r2SCAN predicts that WV₃Ta₂ in R3̄m, rhombohedral has a states at Fermi level with spin-orbit coupling of 0.31 per eV per atom and a cohesive energy with spin-orbit coupling of 6.26 eV/atom. r2SCAN gives Ta5Al3 in C2/m a states at Fermi level with spin-orbit coupling of 0.55 per eV per atom and a cohesive energy with spin-orbit coupling of 6.32 eV/atom. r2SCAN gives AuV₃N in Pm3̄m, cubic a states at Fermi level with spin-orbit coupling of 0.72 per eV per atom. r2SCAN predicts that AlZr₂Hf₃ in Cmmm, orthorhombic has a states at Fermi level with spin-orbit coupling of 0.96 per eV per atom and a cohesive energy with spin-orbit coupling of 5.61 eV/atom. r2SCAN gives Au₂La₃O in C2/c, monoclinic a states at Fermi level with spin-orbit coupling of 0.69 per eV per atom. r2SCAN gives Ta₄SiC₂P in P6̄m2, hexagonal a states at Fermi level with spin-orbit coupling of 0.26 per eV per atom and a cohesive energy with spin-orbit coupling of 7.37 eV/atom. r2SCAN+U predicts that NiCmO₃ in Pnma, orthorhombic has a states at Fermi level with spin-orbit coupling of 0.43 per eV per atom. r2SCAN gives Hf2CBi in P63/mmc a states at Fermi level with spin-orbit coupling of 0.42 per eV per atom.